Calculated properties

At the r2SCAN+rVV10 level, monoclinic Na₃ScPa₂Te₆ [C2/m] shows a magnetic moment per atom of 0.00 Bohr magnetons per atom.
According to HSE, tetragonal CoNi₄ [I4/m] has a magnetic moment per atom of 1.05 Bohr magnetons per atom.
According to GGA-PBEsol, HfZr3N4 [Pm-3m] has a magnetic moment per atom of 0.00 Bohr magnetons per atom.
At the r²SCAN level, monoclinic NaCrTiS₄ [Cm] (external pressure of 10 GPa) shows a magnetic moment per atom of 0.43 Bohr magnetons per atom.
At the r²SCAN level, monoclinic CoPdNi₄ [C2/m] (uniaxial strain ε = +1.5% along [100]) shows a magnetic moment per atom of 0.89 Bohr magnetons per atom.
According to HSE, Rb2CrCl2Br2 [I4/mmm] (spins alternating (110) planes) has a magnetic moment per atom of 0.00 Bohr magnetons per atom.
According to r²SCAN, Ca2YCu3O6 [C2/m] has a magnetic moment per atom of 0.00 Bohr magnetons per atom.
At the r²SCAN level, tetragonal YbPd₂Si₂ [I4/mmm] shows a magnetic moment per atom of 0.06 Bohr magnetons per atom.
At the r2SCAN+U+rVV10 level, K2CuMnBr6 [I4/m] shows a magnetic moment per atom of 0.40 Bohr magnetons per atom.
At the r2SCAN+U level, monoclinic Zn₂Ta₂VO₈ [C2/c] shows a magnetic moment per atom of 0.00 Bohr magnetons per atom.
At the GGA-PBEsol level, MnCrP2 [P63/mmc] (on the lattice of MnWP2) shows a magnetic moment per atom of 0.43 Bohr magnetons per atom.
According to r2SCAN+U, HgNiOsO6 [P312] has a magnetic moment per atom of 0.00 Bohr magnetons per atom.
According to r2SCANh, GdRh2 [Fd-3m] has a magnetic moment per atom of 2.27 Bohr magnetons per atom. Measurements on it find a saturation moment per atom of 2.27 μB (cubic Laves).
At the GGA-PBEsol level, monoclinic Zn₂CoNi [C2/m] shows a magnetic moment per atom of 0.35 Bohr magnetons per atom.
At the r2SCAN+U level, ganomalite (Ca₅Pb₉MnSi₉O₃₃) shows a magnetic moment per atom of 0.09 Bohr magnetons per atom.
According to PBEsol+SOC, tetragonal BaYMn₄P₄ [P4/mmm] (external pressure of 4.5 GPa) has a magnetic moment per atom of 0.53 Bohr magnetons per atom.
According to rVV10, tetragonal FeNi₃ [P4/mmm] (remark: not the ground state) has a magnetic moment per atom of 0.13 Bohr magnetons per atom. In the lab, FeNi3 (Cu3Au type, Pm-3m) shows a saturation moment per atom of 1.2 μB (0 K, ordered state).
At the r²SCAN level, hexagonal Mg₁₄NbCu [P6̄m2] shows a magnetic moment per atom of 0.00 Bohr magnetons per atom.
At the r2SCAN+rVV10 level, cubic MnNi₇ [Fm3̄m] shows a magnetic moment per atom of 1.05 Bohr magnetons per atom.
At the r2SCAN+rVV10 level, orthorhombic SrCuMnTe₃ [Cmcm] shows a magnetic moment per atom of 0.68 Bohr magnetons per atom.
According to r²SCAN, monoclinic RuOF₂ [P2₁] has a magnetic moment per atom of 0.00 Bohr magnetons per atom.
According to HSE, monoclinic Cd₄Mn₆TeS₃Se₆ [Pm] (AFM, alternating (010) planes) has a magnetic moment per atom of 0.00 Bohr magnetons per atom.
According to r²SCAN, orthorhombic Y₂Fe₃Ge₄ [Cmce] has a magnetic moment per atom of 0.00 Bohr magnetons per atom.
According to r²SCAN, cubic Co₃PdC [Pm3̄m] has a magnetic moment per atom of 1.12 Bohr magnetons per atom.